Calculated properties

With DFT-r2SCAN, we obtain for SmIrIn2 in Cmcm, #63 a root mean square Fermi speed of 0.51 ×10⁶ m/s, a coupling weighted logarithmic mean phonon energy of 9.4 meV, a coupling weighted root mean square phonon energy of 11 meV, a lambda times mean square phonon energy of 63 meV², a phonon energy below which half of lambda lies of 9.5 meV and a highest phonon energy of 21 meV.